DFT results

trigonal AuCuInPd (P3m1, No. 156)
functional: DFT (PBEsol)
cell volume V (Z = 1): 73.97 Å³

monoclinic N₂O₃Rb₂SSe₂ (Pm, No. 6)
functional: DFT (PBEsol)
volume of the conventional unit cell (10 atoms): 237.8 Å³

Ba2ZnTeO6 (C2/m)
functional: DFT (r2SCAN)
volume of the unit cell: 564.8 Å³
number of formula units Z: 4
volume per atom: 14.12 Å³

chalcopyrite GeMnP₂
functional: DFT (PBE)
unit cell volume (16 atoms): 325.6 Å³

Ag2TiSeTe2 (Cmc21)
functional: BEEF-vdW
cell volume (24 atoms): 744.1 Å³

triclinic Ga₂STe₃Zn (P1, No. 1)
functional: r2SCAN+rVV10
volume of the unit cell: 193.8 Å³
number of atoms in the cell: 7

LiO (P-6m2)
functional: CAM-B3LYP
cell volume: 32.27 Å³
number of atoms in the cell: 4

B2 AlPd (Pm3̄m, No. 221)
functional: r2SCAN+rVV10
cell volume (2 atoms): 28.20 Å³

monoclinic ordered Cs₀.₇₅Rb₁.₂₅Se (Pm, No. 6)
functional: HISS+SOC
unit-cell volume: 500.3 Å³
number of atoms in the cell: 12
volume per atom: 41.69 Å³

tetragonal AlCu₂Mo₄O₁₆Tl₃ (I4̄2d, No. 122)
functional: r2SCAN+U
unit cell volume: 1649 Å³
number of atoms in the cell: 104

tetragonal GaIn₄P₅ (I4̄, No. 82)
functional: PET-OMat-S (machine-learned potential)
unit cell volume: 504.1 Å³
number of formula units Z: 2

Cu15Si4-type Ge₄Li₁₅
functional: DFT (r2SCAN)
volume of the conventional unit cell: 1217 Å³
number of atoms in the cell: 76

tetragonal C₂TaTi (P4/mmm, No. 123)
functional: revPBE
unit cell volume (4 atoms): 43.48 Å³
volume per atom: 10.87 Å³

Au3Cd (Pm-3m)
functional: optB88-vdW
unit cell volume (4 atoms): 74.23 Å³

hexagonal Bi₂CoSc₆ (P6̄2m, No. 189)
functional: DFT (r2SCAN)
cell volume V (Z = 1): 205.4 Å³

orthorhombic C₃NbTa₂ (Immm, No. 71)
functional: MACE-MPA-0 (machine-learned potential)
unit-cell volume: 135.3 Å³
number of atoms in the cell: 12

ZnAlPSe (Pmc21)
functional: hybrid DFT (HSE06)
unit cell volume (16 atoms): 354.4 Å³

orthorhombic KOSV (Pmm2, No. 25)
functional: DFT (PBEsol)
volume of the unit cell (Z = 1): 82.42 Å³

MnCoNi3 (Cm)
functional: MEAM (force field)
cell volume V (Z = 2): 112.6 Å³
volume per atom: 11.26 Å³

tetragonal Fe₈Zn (I4/mmm, No. 139)
functional: PET-OMat-S (machine-learned potential)
unit cell volume (18 atoms): 210.5 Å³

B2 ScIr (Pm-3m)
functional: r2SCAN0
conventional cell volume: 32.70 Å³
number of atoms in the cell: 2

Ba8PdAu2 (C2/m)
functional: DFT (r2SCAN)
cell volume V: 1080 Å³
number of formula units Z: 2

monoclinic BrOOs (P2/c, No. 13)
functional: r2SCAN+rVV10
conventional cell volume (Z = 2): 107.2 Å³

monoclinic I₄RbSTa (C2, No. 5)
functional: DFT (r2SCAN)
unit cell volume (Z = 2): 553.1 Å³
volume per atom: 39.51 Å³

palmierite-type Ba₃Nb₂O₈ (R3̄m, No. 166)
functional: DFT (r2SCAN)
volume of the conventional unit cell (hexagonal axes): 679.8 Å³
number of formula units Z: 3

orthorhombic Ba₄CdZn (Cmmm, No. 65)
functional: HSE12s
unit cell volume: 564.1 Å³
number of formula units Z: 2

tetragonal HfNb₅Ta₂ (P4/mmm, No. 123)
functional: DFT (r2SCAN)
unit cell volume (Z = 1): 148.3 Å³

hexagonal AuHoIn (P6̄2m, No. 189)
functional: DFT (r2SCAN)
volume of the unit cell (9 atoms): 201.3 Å³

orthorhombic Mn₂O₉Te₃ (P2₁2₁2₁, No. 19)
functional: DFT (r2SCAN)
cell volume V: 751.5 Å³
number of atoms in the cell: 56

cinnabar-type HgSe
functional: PET-MAD-S 1.6 (machine-learned potential)
unit cell volume: 167.8 Å³
number of atoms in the cell: 6
volume per atom: 27.97 Å³

tetragonal MnPt₆Sc (P4/mmm, No. 123)
functional: DFT (r2SCAN)
volume of the unit cell (Z = 1): 122.9 Å³

Pd9AuSn2 (P4/mmm)
functional: DFT (r2SCAN)
volume of the conventional unit cell: 190.4 Å³
number of formula units Z: 1